DFT results

Task: estimate the rVV10 result for TaGeTe4 (Cmc2_1).
Answer: conventional cell volume 707.5 Å³ and number of atoms in the cell 24

Task: estimate the r2SCAN+rVV10 result for BaH2BO3(OH) (P21).
Answer: conventional cell volume 169.7 Å³ and number of formula units Z 2

Q: What does PET-OMat-S (machine-learned potential) give for Ta3Nb3Si4 (Amm2)?
A: The conventional cell volume (20 atoms) is 319.9 Å³.

Task: estimate the PBE+D3(BJ) result for bismuth oxytelluride (I4/mmm).
Answer: conventional cell volume 204.3 Å³ and number of atoms in the cell 10

Q: What does PET-OMat-S+D3(BJ) (machine-learned potential) give for In4Se3S (P3m1)?
A: The conventional cell volume is 457.1 Å³, the number of formula units Z is 2 and the volume per atom is 28.57 Å³.

Q: What does TPSS give for PdNiCuSi (I-4m2)?
A: The conventional cell volume (Z = 2) is 96.53 Å³.

Task: estimate the r2SCAN result for ScZrSn (P6_3/mmc).
Answer: conventional cell volume 132.4 Å³ and number of atoms in the cell 6

Q: What does r2SCAN give for VB4N4 (P6_3/mmc)?
A: The conventional cell volume (18 atoms) is 119.3 Å³ and the volume per atom is 6.630 Å³.